Simulation summary

| Compound | Symmetry | Method | Unit cell volume [Å³] | Number of formula units Z |
|---|---|---|---|---|
| TaNb3As2P2 | Cm | GGA-PBE | 268.7 | 2 |
| Ba2ZnAs2 | Ibam | r2SCAN+rVV10 | 604.0 | 4 |